First-principles data

* rhombohedral PbMoF6 in R-3m, same cell size and shape as BaMoF6: optB88-vdW magnetic moment 0.25 μ_B/atom
* triclinic CoPtAl2 in P1: BEEF-vdW magnetic moment 0.16 μ_B/atom